With r2SCAN meta-GGA, we obtain for Pb5As3O9Cl [P63/m] an arsenic 4p occupation number per atom of 1.8, a VBM-referenced center of mass of the occupied As 4p partial DOS of -3.54 eV, an oxygen 2p occupation number per atom of 4.9, a VBM-referenced center of mass of the occupied O 2p partial DOS of -2.76 eV, a chlorine 3p occupation number per atom of 5.5 and a VBM-referenced center of mass of the occupied Cl 3p partial DOS of -2.04 eV.

Calculations on C at the O position next to C at the O position in beta-gallia [C2/m, no. 12] with HSE06 hybrid DFT (remark: C_O–C_O(+6) may not be converged; the host may rearrange around C_O–C_O(+6); C_O(+5) may not be converged) yield an E_b for Fermi level at the host's own trapped hole's level (positive means attraction) of -5.97 eV.

Calculations on intermetallic WIr3Ga2 [P4/mmm, no. 123] with r2SCAN meta-GGA yield a formation energy of -0.4 eV/atom.

Calculations on bismuth triselenide (Bi2Se3) [R-3c, no. 167] with r2SCAN+rVV10 shifted to the HSE06 gap yield a refractive index at 589 nm (E ⊥ c) of 5.78 and a RI at 589 nm (along c) of 5.29.

Calculations on C3H5Cl3MnN2 [C2/c, no. 15] with r2SCAN+rVV10 yield a formation energy of -0.5 eV/atom.

Calculations on Sn4GeTe4Se [R3m, no. 160] with r2SCAN+rVV10 yield a tellurium 5s occupation number per atom of 1.8, a VBM-referenced center of mass of the occupied Te 5s partial DOS of -11.77 eV, a tellurium 5p occupation number per atom of 4.3, a VBM-referenced center of mass of the occupied Te 5p partial DOS of -3.30 eV, a selenium 4p occupation number per atom of 4.4 and a VBM-referenced center of mass of the occupied Se 4p partial DOS of -3.50 eV.

With r2SCAN meta-GGA, we obtain for yttrium sulfide (Y3S2) [R-3m, no. 166] (remark: metallic, and in good metals electrons carry most of the heat) a Pugh's ratio B/G of 1.69, a longitudinal acoustic velocity of 5.49 km s⁻¹, a S-wave velocity V_S of 3.16 km s⁻¹, a Debye sound velocity v_D of 3.51 km s⁻¹, a Debye temperature of 362 K and a theoretical minimum κ_L of 0.79 W/m·K.

Calculations on CuSnSbSe3 [P21/m, no. 11] with r2SCAN with spin–orbit coupling (remark: The undoped crystal's own electrons and holes change the coefficient by 10 μV/K or more up to 10¹⁹ per cm³ at 600 K and up to 10²⁰ at 900 K, and the second set's often at heavier doping and lower temperature too. Those values, of which some even have their sign reversed, hang on the gap, and on giving electrons and holes the same relaxation time. r2SCAN usually makes a gap too narrow. HSE06 gives these bands a gap of 0.66 eV) yield a thermoelectric power of the undoped crystal at 300 K of 18 μV K⁻¹, a thermoelectric power of the undoped crystal at 600 K of 1 μV K⁻¹ and a thermoelectric power of the undoped crystal at 900 K of -18 μV K⁻¹.

Calculations on C18H14OS2 [P-1, no. 2] with r2SCAN+rVV10 yield a hull distance of 181 meV atom⁻¹, a cohesive energy of 5.18 eV/atom and a density of 1.47 g/cc.

Calculations on neodymium chromium sulfide (NdCrS3) [Pnma, no. 62] with r2SCAN meta-GGA yield a F_vib(50 K) of 40 meV atom⁻¹, a F_vib(100 K) of 38 meV atom⁻¹, a F_vib(200 K) of 24 meV atom⁻¹, a F_vib(298 K) of 1 meV atom⁻¹, a F_vib(600 K) of -113 meV atom⁻¹ and a F_vib(1000 K) of -323 meV atom⁻¹.

Calculations on intermetallic Sc2Mg3Ni2 [Cmmm, no. 65] with r2SCAN meta-GGA yield a shear modulus G of 27.9 GPa, a Young's modulus of 72.3 GPa, a Poisson's coefficient ν of 0.30, a density of 3.48 g/cc, a bulk modulus B of 58.8 GPa and a universal elastic anisotropy index of 3.8.

With r2SCAN with spin–orbit coupling, we obtain for p-type carriers in copper mercury indium sulfide (Cu2HgIn2S5) [Cm, no. 8] (remark: The undoped crystal's own electrons and holes change the coefficient by 10 μV/K or more up to 10¹⁹ per cm³ at 300 K, up to 10²⁰ at 600 K and up to 10²⁰ at 900 K, and the second set's often at heavier doping and lower temperature too. Those values, of which some even have their sign reversed, hang on the gap, and on giving electrons and holes the same relaxation time. r2SCAN can close a real gap) a thermoelectric power (TEP) at 600 K with doping of 1e+18 per cubic centimetre of -50 μV K⁻¹, a thermoelectric power (TEP) at 600 K with doping of 1e+20 per cubic centimetre of 157 μV K⁻¹ and a thermoelectric power (TEP) at 600 K with doping of 1e+21 per cubic centimetre of 87 μV K⁻¹.

With r2SCAN meta-GGA, we obtain for Sc3IrO6 [R-3] (at 300 K) a 50% quantile of the κ_L-weighted phonon frequency distribution of 72 cm-1 and a 90% quantile of the κ_L-weighted phonon frequency distribution of 198 cm-1.

Calculations on intermetallic YTa2Ru3 [P4/mmm, no. 123] with r2SCAN meta-GGA yield a mean net atomic charge of Y from Bader analysis of 1.50 e, a mean net atomic charge of Ta from Bader analysis of 1.31 e and a mean net atomic charge of Ru from Bader analysis of -1.37 e.

Calculations on intermetallic WRh2Zn [P4/mmm, no. 123] with r2SCAN meta-GGA yield an ω_p of 6.49 eV, an RMS Fermi velocity of 6.75 ×10⁵ m/s, a ρ_0 × λ of 8.14 ×10⁻¹⁶ Ω m², a lowest free-carrier plasma energy of 6.18 eV, a maximum plasma frequency of 6.64 eV and a ρλ product along the best axis of 7.59 ×10⁻¹⁶ Ω m².

Calculations on TlYSeS [P63mc, no. 186] with r2SCAN+rVV10 yield a hull distance of 5 meV atom⁻¹, a cohesive energy of 4.79 eV/atom, a density of 6.19 g/cc and a formation energy per atom including spin-orbit coupling of -1.629 eV/atom.